DFT results

With r2SCAN with the gap of HSE06, with independent particles, we obtain for Ga3In3TeSe5Cl6 in #2 a thin-film extinction coefficient (k) at λ = 193 nm of 1.20 and a thin-film refractive index (n) at λ = 193 nm of 2.26.